When orthorhombic Mn5Pd4Pt (space group Pmmm) is calculated with r2SCAN, the maximum ρλ over the transport axes is 52.6 ×10⁻¹⁶ Ω m². When monoclinic Mg2MnTe3 (space group Cc) is calculated with r²SCAN+rVV10, the E_f is -0.9 eV per atom. When orthorhombic YNiB2 (space group Amm2) (pressurized to 6 GPa) is calculated with r2SCAN, the lowest zone-centre optic mode frequency (negative when imaginary) is 154.4 cm^-1. When monoclinic C8H6Cl2HgN4 (space group P2/c) is calculated with HSE06, the calculated min. direct gap is 3.92 eV, the calculated band gap including spin-orbit coupling is 3.70 eV and the calculated smallest direct gap including spin–orbit coupling (SOC) is 3.88 eV. When orthorhombic Ca2SnS4 (space group Pbam) is calculated with r2SCAN, the closest Sn–S contact distance is 2.49 Å and the closest Ca–S contact distance is 2.81 Å. We ran r2SCAN on trigonal TlCr(SeO4)2 (space group P-3) and found that its avg. Bader charge (Tl) is 0.87 e, its avg. Bader charge (Cr) is 1.97 e, its avg. Bader charge (Se) is 2.99 e and its avg. Bader charge (O) is -1.10 e. When hexagonal PdNb4S8 (space group P63/mmc) is calculated with r2SCAN, the Fermi-level density of states is 0.64 per eV per atom. We ran r2SCAN on orthorhombic Ba3Sr3Ag2Zn (space group Amm2) and found that its d ln μ/d ln V of the magnetic moment μ is 1.16 and its bulk modulus −V(∂P/∂V) is 15.8 GPa. When the (010) surface plane of orthorhombic Ba2YGaTe5 (space group Cmc21) (YTe-terminated, with Te beneath, from the bulk band edges) is calculated with r²SCAN+rVV10, the surface ionisation energy is 5.1 eV. We ran r²SCANh on cubic LuIn7Al24P32 (space group P-43m) and found that its cell volume per atom is 22 Å³ per atom. We ran r2SCAN on tetragonal Y2TaPt4Si3 (space group P-4m2) and found that its real part of the dielectric constant at a wavelength of 633 nm is 7.0 and its imaginary part of the dielectric constant at a wavelength of 633 nm is 12. When tetragonal CoFeAlO4 (space group P41) is calculated with HSE06, the calculated band-gap energy is 2.9 eV. We ran r²SCAN+rVV10 on chalcopyrite CuAlTe2(001) covered by tetragonal KGa3(112) and found that its ideal work of separation (W_sep) is 0.853 J/m^2, its shortest interatomic distance across the interface is 2.49 Å and its interface dipole barrier is -1.98 eV. When a neutral nitrogen-site vacancy (site 5 of 8) in monoclinic Sc2InAl5N8 (space group Pm) (vs. pure elements, 32 atoms/cell) is calculated with vdW-DF3-opt1 (remark: doubtful: it includes the strain energy of another functional's geometry), the defect formation enthalpy ΔHf is 2.6 eV. When Hf5Sn3Se (space group P63/mcm) is calculated with r2SCAN, the cell volume per atom is 21 Å³ per atom. When magnesium incorporated on the gallium sublattice in orthorhombic perovskite YGaO3 is calculated with r²SCAN with HSE06 band edges, the emission linewidth at 300 K for electron capture by the 0 charge state is 0.65 eV.